Calculated properties

Task: estimate the r2SCAN result for monoclinic Cr₂CoSe₄(110) surface [C2/m, no. 12] (Se termination above Cr).
Answer: on-site magnetic moment μ of the outermost Cr atoms 2.83 Bohr magnetons and on-site magnetic moment μ of the outermost Co atoms 2.27 Bohr magnetons

Task: estimate the r2SCAN result for double perovskite IrNiLa₂O₆(113̄) surface (O termination above 3 O).
Answer: on-site magnetic moment μ of the outermost Ir atoms 0.45 Bohr magnetons and on-site magnetic moment μ of the outermost Ni atoms 1.55 Bohr magnetons

Q: What does r²SCAN+U give for the (001) surface of Sr2CoWO6 [P21/c] (ending in half a plane of Sr over O)?
A: The on-site magnetic moment μ of the outermost Co atoms is 2.53 Bohr magnetons.

Q: What does r2SCAN give for tetragonal Mo₂EuTlO₈(201) surface [P4/nnc, no. 126] (O (out of Mo₂O₂) termination above O, a half layer of Mo₂O₂, O, O, TlEu, O, O, O, Mo₂O (out of Mo₂O₂) and O)?
A: The on-site magnetic moment μ of the outermost Eu atoms is 5.97 Bohr magnetons.

Q: What does r2SCAN give for rhombohedral Gd₄Ba₃O₉(101̄1) surface [R32, no. 155] (O termination above BaO)?
A: The on-site magnetic moment μ of the outermost Gd atoms is 6.76 Bohr magnetons.

Q: What does r2SCAN give for tetragonal MoTiN₂(100) surface [P4/mmm, no. 123] (a half layer of MoN termination above TiN)?
A: The on-site magnetic moment μ of the outermost Mo atoms is 0.00 Bohr magnetons.

Task: estimate the r²SCAN+U result for monoclinic MnBaB₂O₅(001) surface [P2₁/c, no. 14] (Mn termination above O).
Answer: on-site magnetic moment μ of the outermost Mn atoms 3.81 Bohr magnetons

Task: estimate the r2SCAN result for the (113) surface of Fe3Ir8 [C2/m] (ending in Fe3Ir8 over Fe3Ir8).
Answer: on-site magnetic moment μ of the outermost Fe atoms 3.34 Bohr magnetons

Q: What does r2SCAN give for the (12-1) surface of PdS2O7 [P21/c] (ending in half a plane of O over 2 O, half a plane of O and SO2)?
A: The on-site magnetic moment μ of the outermost Pd atoms is 1.34 Bohr magnetons.

Q: What does r²SCAN+U give for the (100) surface of CrGeSbO6 [P42nm] (ending in 3 O over CrGeSb)?
A: The on-site magnetic moment μ of the outermost Cr atoms is 2.34 Bohr magnetons.

Q: What does r2SCAN give for orthorhombic IrSr₂O₅(001) surface [Pnma, no. 62] (SrO termination above 2 O)?
A: The on-site magnetic moment μ of the outermost Ir atoms is 1.04 Bohr magnetons.

Q: What does r2SCAN give for tetragonal Al₈Cr₄Ce(110) surface [I4/mmm, no. 139] (a half layer of Cr termination above 2 Al)?
A: The on-site magnetic moment μ of the outermost Cr atoms is 3.44 Bohr magnetons and the on-site magnetic moment μ of the outermost Ce atoms is 0.87 Bohr magnetons.

Q: What does r2SCAN give for orthorhombic RhVAs(001) surface [Pnma, no. 62] (V termination above As)?
A: The on-site magnetic moment μ of the outermost V atoms is 2.16 Bohr magnetons.

Q: What does r2SCAN give for hexagonal InZnGd(101̄2) surface [P6₃/mmc, no. 194] (ZnIn termination above 2 Gd)?
A: The on-site magnetic moment μ of the outermost Gd atoms is 7.21 Bohr magnetons.

Task: estimate the r²SCAN+U result for the (001) surface of Dy2Co(SO4)2(TeO3)2 [P-1] (ending in half a plane of Co over O) (remark: 4f moments left out).
Answer: on-site magnetic moment μ of the outermost Co atoms 2.40 Bohr magnetons

Q: What does r2SCAN give for CaBe2Ge2-type Co₂UP₂(112) surface (Co termination above P)?
A: The on-site magnetic moment μ of the outermost U atoms is 2.14 Bohr magnetons and the on-site magnetic moment μ of the outermost Co atoms is 0.36 Bohr magnetons.

Task: estimate the r²SCAN+U result for rhombohedral iron(III) sulfate(101̄4) surface (O termination above Fe₂O₃).
Answer: on-site magnetic moment μ of the outermost Fe atoms 3.78 Bohr magnetons

Q: What does r2SCAN give for cubic Laves phase Ni₂Pu(100) surface (a half layer of Ni termination above Pu)?
A: The on-site magnetic moment μ of the outermost Pu atoms is 4.93 Bohr magnetons.

Q: What does r²SCAN+rVV10 give for monoclinic TaMn₂S₆(101̄) surface [C2/m, no. 12] (2 S termination above 4 S)?
A: The on-site magnetic moment μ of the outermost Mn atoms is 3.10 Bohr magnetons.

Task: estimate the r²SCAN+rVV10 result for monoclinic C₈H₁₂Cu₂O₈P₂(001) surface [P2₁/c, no. 14] (H (out of H₂P) termination above H (out of HO), HO, a half layer of C, O (out of HO), HP (out of H₂P) and CH).
Answer: on-site magnetic moment μ of the outermost Cu atoms 0.67 Bohr magnetons

Q: What does r2SCAN give for cubic RhRuMnTa(100) surface [F4̄3m, no. 216] (a half layer of RuRh termination above TaMn)?
A: The on-site magnetic moment μ of the outermost Ru atoms is 0.41 Bohr magnetons, the on-site magnetic moment μ of the outermost Rh atoms is 0.34 Bohr magnetons and the on-site magnetic moment μ of the outermost Mn atoms is 4.00 Bohr magnetons.

Q: What does r2SCAN give for tetragonal NiGdSb₂(100) surface [P4/nmm, no. 129] (NiGdSb2 termination above NiGdSb2)?
A: The on-site magnetic moment μ of the outermost Gd atoms is 7.07 Bohr magnetons.

Q: What does r2SCAN give for the (111) surface of PuSn3 [Pm-3m] (ending in PuSn3 over PuSn3)?
A: The on-site magnetic moment μ of the outermost Pu atoms is 5.23 Bohr magnetons.

Task: estimate the r2SCAN result for tetragonal NiMnSrP₂(001) surface [I4̄m2, no. 119] (a half layer of Sr termination above P).
Answer: on-site magnetic moment μ of the outermost Mn atoms 3.19 Bohr magnetons